Q: What does MACE-MPA-0 (machine-learned potential) give for ZrVNi2Ge4 [P4mm]?
A: The unit cell volume (Z = 1) is 122.1 Å³.

Q: What does PBEsol give for Mo6PtAl [Pm-3]?
A: The unit cell volume is 120.8 Å³ and the number of atoms in the cell is 8.

Task: estimate the LDA result for InAlAsSb [Pm].
Answer: unit cell volume 222.6 Å³ and number of formula units Z 2

Task: estimate the PBEsol result for Ba2Bi2O5 [Ima2].
Answer: unit cell volume (36 atoms) 687.4 Å³ and volume per atom 19.09 Å³